Computed values

formula & symmetry & functional & result \\
\hline
HgNbI6 & C2/m & r2SCAN+rVV10 & nearest neighbours (Nb–I) 2.73 Å; nearest neighbours (Hg–I) 2.94 Å \\
Fr2CoCrS4 & Fddd & r2SCAN+rVV10 & nearest neighbours (Cr–S) 2.18 Å; nearest neighbours (Co–S) 2.23 Å; nearest neighbours (Fr–S) 3.57 Å \\
Ti3Ta2B6 & Cmmm & DFT (r2SCAN) & nearest neighbours (B–B) 1.75 Å; nearest neighbours (Ti–B) 2.33 Å; nearest neighbours (Ta–B) 2.37 Å \\
Ba3In2F12 & P4/mbm & DFT (r2SCAN) & nearest neighbours (In–F) 2.11 Å; nearest neighbours (Ba–F) 2.66 Å \\
RbAsCl6 & F-43m & r2SCAN+rVV10 & nearest neighbours (As–Cl) 2.26 Å; nearest neighbours (Rb–Cl) 3.45 Å \\
Zr4NiPd & P4/mcc & DFT (r2SCAN) & nearest neighbours (Ni–Ni) 2.68 Å; nearest neighbours (Pd–Pd) 2.68 Å; nearest neighbours (Zr–Ni) 2.74 Å \\
WTeSe3I & P-1 & r2SCAN+rVV10 & nearest neighbours (Se–Se) 2.46 Å; nearest neighbours (Te–Se) 2.54 Å; nearest neighbours (W–Se) 2.55 Å; nearest neighbours (Se–I) 3.04 Å \\
KNpH2Cl8 & P-1 & r2SCAN+rVV10 & nearest neighbours (H–Cl) 1.30 Å; nearest neighbours (Np–Cl) 2.50 Å; nearest neighbours (K–Cl) 3.22 Å \\
HgAtF & P-1 & r2SCAN+rVV10 & nearest neighbours (Hg–F) 2.24 Å; nearest neighbours (Hg–At) 2.74 Å \\
MgRhIrAl & F-43m & DFT (r2SCAN) & nearest neighbours (Mg–Ir) 2.62 Å; nearest neighbours (Mg–Rh) 2.62 Å; nearest neighbours (Rh–Al) 2.62 Å \\
C10H20N6NiO8S2 & P-1 & r2SCAN+rVV10 & nearest neighbours (N–H) 1.02 Å; nearest neighbours (O–H) 1.05 Å; nearest neighbours (C–H) 1.09 Å; nearest neighbours (C–O) 1.24 Å; nearest neighbours (C–N) 1.32 Å; nearest neighbours (C–S) 1.72 Å \\
Eu3B2S6 & C2/c & DFT (r2SCAN) & nearest neighbours (B–S) 1.82 Å; nearest neighbours (Eu–S) 2.96 Å \\
Hf6ZnSb2 & P-62m & DFT (r2SCAN) & nearest neighbours (Hf–Zn) 2.64 Å; nearest neighbours (Hf–Sb) 2.93 Å \\
Rh4PdPt5 & P4/mmm & DFT (r2SCAN) & nearest neighbours (Rh–Pt) 2.73 Å; nearest neighbours (Pd–Pd) 2.74 Å; nearest neighbours (Pt–Pt) 2.74 Å \\
C10H22O4 & P21/c & r2SCAN+rVV10 & nearest neighbours (H–O) 0.98 Å; nearest neighbours (C–H) 1.09 Å \\
Ir2O5 & C2/c & DFT (r2SCAN) & nearest neighbours (Ir–O) 1.87 Å \\